Simulation summary

Crystal; Symmetry; System; lab value; Functional; Remark; Result
C28H26N4NiS4; P-1, triclinic; -; -; r2SCAN+rVV10; -; "energy above the convex hull 195 meV per atom; crystal binding energy relative to isolated atoms 4.98 eV/atom; density 1.57 g/cm^3"
Cs2PdAt2Cl4; I4/mmm, tetragonal; -; -; HSE06 hybrid DFT; -; calculated electronic band gap 1.35 eV
m-HfO2; -; oxygen vacancy defect neighboring a nitrogen atom occupying an oxygen lattice site; -; HSE06 hybrid DFT; at or just beyond a band edge in HSE06; "transition level ε(-2/-3) measured from the VBM 5.81 eV; transition level ε(-2/-3) measured down from the CBM -0.13 eV"
Li2RhGa; F-43m; +2.4% biaxial strain in the (001) plane; -; DFT-LDA; without LO-TO splitting; highest-frequency Γ mode without LO–TO splitting 444 cm^-1
AlGa4Sb3Se3; Pmm2, orthorhombic; -; -; GGA-PBEsol; doubtful: the gap is so narrow that the bands may be inverted; effective mass of electrons 0.08 m₀
AgGa2Al9; P4/mmm, tetragonal; -; -; r2SCAN meta-GGA; -; "Ag 4d orbital occupancy per atom 9.7; silver 4d band centre (filled states only, Fermi level at zero) -5.87 eV; Ga 4s orbital occupancy per atom 1.2; gallium 4s band centre (filled states only, Fermi level at zero) -5.66 eV; Ga 4p orbital occupancy per atom 2.1; gallium 4p band centre (filled states only, Fermi level at zero) -4.39 eV"
glassy Se0.7Sb0.3; -; -; -; r2SCAN+rVV10; a learned potential made the glass; "mean number of nearest neighbours 2.49; formation energy -0.103 eV/atom"
Ga2SiO5; P-1, triclinic; -; -; r2SCAN meta-GGA; -; "density 5.12 g/cm^3; energy relative to the most stable decomposition products 25 meV per atom; crystal binding energy relative to isolated atoms 5.48 eV/atom"
CaCdSe2; P-4m2; -; -; r2SCAN+rVV10; -; "self-trapped hole level depth 0.55 eV; EST (hole) 0.12 eV"
BaSrBi; P4/nmm, tetragonal; -; -; r2SCAN+rVV10; -; "size of the Sr NMR quadrupolar coupling CQ 26.7 MHz; highest-frequency Sr NQR line 4.46 MHz; electric field gradient Vzz at Bi 7.19 ×10²¹ V/m²; EFG asymmetry parameter η at the Bi site 0.00; size of the Bi NMR quadrupolar coupling CQ 73.3 MHz; highest-frequency Bi NQR line 12.2 MHz"
cubic HfO2(110) on top of orthorhombic CsS(101), coincidence cell 2; -; -; -; r2SCAN+rVV10 with HSE06 band edges; -; "band offset VBM(HfO2) − VBM(CsS) -0.650 eV; band offset CBM(HfO2) − CBM(CsS) 2.08 eV"
VCrFe; P4/nmm; -; -; r2SCAN meta-GGA; -; "shear modulus 102 GPa; modulus of elasticity 243 GPa; Poisson's ratio σ 0.19; density 6.97 g/cm^3; bulk modulus under hydrostatic loading 132 GPa; Ranganathan–Ostoja-Starzewski anisotropy index 0.06"
SrNiOS; P4/nmm, tetragonal; -; -; r2SCAN meta-GGA; -; mass-specific isochoric heat capacity at 298 K 0.462 J/g·K
Mg3ZnO4; Pmmm, orthorhombic; at 600 K; -; r2SCAN meta-GGA; -; "median mean free path of heat-carrying phonons 27 nm; median group velocity vg of the heat carriers 5.0 km s⁻¹; median lifetime of heat-carrying phonons 5.8 ps"
skutterudite IrAs3; -; -; bulk modulus = 150 GPa (skutterudite); rVV10; -; bulk modulus B0 118 GPa
KNaS2O7; P-1, triclinic; -; -; r2SCAN meta-GGA; -; "Frohlich constant for electrons 4.46; conduction-band polaron binding energy 180 meV; electron polaron mass 1.8 m₀; valence-band Fröhlich constant 19.5; average ħω_LO 38 meV"
RbCuVCl6; C2, monoclinic; -; -; HSE06 hybrid DFT; -; calculated electronic band gap 2.52 eV
Sr3Ca2YTe6; C2/m; -; -; r2SCAN+rVV10; -; "C44 45.2 GPa; C55 22.7 GPa; C66 19.7 GPa; C15 11.1 GPa; C25 -6.5 GPa; C35 -5.4 GPa"
BaCa3Te4; P6_3/mmc, hexagonal; at 600 K; -; r2SCAN+rVV10; -; "cubic force at classical thermal amplitudes (% of harmonic) 29; Γ_4ph as a percentage of Γ_total for heat-carrying phonons 14; percentage of lattice thermal conductivity from wave-like tunnelling 14"
cubic ZnTe(110)/trigonal BaMg2Bi2(0001); -; -; -; r2SCAN+rVV10; -; "work of interfacial separation 0.49 J m⁻²; minimum interfacial distance 2.75 Å; interface dipole (ID) 0.82 eV"
Mg2NbMoO6; R3, rhombohedral; at 600 K; -; r2SCAN+U; -; "frequency at which the normalised accumulated lattice thermal conductivity for 100 nm crystallites reaches 50% 92 cm^-1; frequency at which the normalised accumulated lattice thermal conductivity for 100 nm crystallites reaches 90% 208 cm^-1"
BaSrMg2O8; C2, monoclinic; 1 + 1 superlattice; -; MACE-MPA-0 (machine-learned potential); -; formation enthalpy -1.76 eV/atom
Zr2Co3Ni; R-3m; +0.75% biaxial strain in the (10-10) plane; -; mBEEF; -; calculated electronic band gap 0.00 eV
LiYbCu2P2; P-3m1; -; -; r2SCAN meta-GGA; -; "C11 218 GPa; C12 60.0 GPa; C13 42.5 GPa; C33 132 GPa; C44 49.9 GPa; C14 -25.0 GPa"